| compound | symmetry | case | theory | result |
|---|---|---|---|---|
| (10-17) LiTbSe2 surface | R-3m | top layer half a plane of Li, then Se | DFT (r2SCAN) | outward shift δz of outer Li atoms with respect to mid-slab -0.44 Å |
| Ho2Al3Si2 | C2/m | (001) surface, ending in Si over Ho | DFT (r2SCAN) | outward shift δz of outer Si atoms with respect to mid-slab 0.09 Å |
| (111) SrCaCuGeSi2 surface | Fmmm | top layer CuSi, then SrCa | DFT (r2SCAN) | outward shift δz of outer Cu atoms with respect to mid-slab -0.39 Å; outward shift δz of outer Si atoms with respect to mid-slab 0.03 Å |
| LaTa3O9 | Pnma | (001) surface, ending in 2 Ta over O | DFT (r2SCAN) | outward shift δz of outer Ta atoms with respect to mid-slab -0.07 Å |
| (112) TiCuSi2 surface | P4/nmm | top layer Si, then Ti | DFT (r2SCAN) | outward shift δz of outer Si atoms with respect to mid-slab 0.02 Å |
| (001) CoBi3 surface | P21/c | top layer Bi, then Bi and CoBi | r2SCAN+rVV10 | outward shift δz of outer Bi atoms with respect to mid-slab -0.13 Å |
| (111) rock-salt terbium antimonide surface | - | top layer half a plane of Sb, then Tb | r2SCAN+rVV10 | outward shift δz of outer Sb atoms with respect to mid-slab -0.03 Å |
| PtBi2 | Pbca | (010) surface, ending in Bi over Pt | r2SCAN+rVV10 | outward shift δz of outer Bi atoms with respect to mid-slab -0.19 Å |
| (001) LaPdGa surface | Pnma | top layer La, then Pd | DFT (r2SCAN) | outward shift δz of outer La atoms with respect to mid-slab -0.11 Å |
| (110) Y3Si2O8Cl surface | Pnma | top layer 2 O (out of O3Cl), then OCl (out of O3Cl) and O | DFT (r2SCAN) | outward shift δz of outer O atoms with respect to mid-slab -0.06 Å |
| (100) ScCo2 surface | Fd-3m | top layer half a plane of Co, then Sc | DFT (r2SCAN) | outward shift δz of outer Co atoms with respect to mid-slab -0.18 Å |
| (001) BaTm2S4 surface | Pnma | top layer S, then BaS | r2SCAN+rVV10 | outward shift δz of outer S atoms with respect to mid-slab -0.09 Å |
| (100) ScCoP surface | Pnma | top layer Sc, then Co | DFT (r2SCAN) | outward shift δz of outer Sc atoms with respect to mid-slab -0.19 Å |
| (001) La3Co2Al3 surface | C2/m | top layer half a plane of Al, then La | DFT (r2SCAN) | outward shift δz of outer Al atoms with respect to mid-slab -0.10 Å |
| (100) Y2Cr2C3 surface | C2/m | top layer half a plane of C, then Y | DFT (r2SCAN) | outward shift δz of outer C atoms with respect to mid-slab -0.22 Å |
| NH4BePO4 (ammonium beryllium phosphate) | Pna21 | (010)-oriented surface, top layer H, then O, H and N | DFT (r2SCAN) | outward shift δz of outer H atoms with respect to mid-slab 0.22 Å |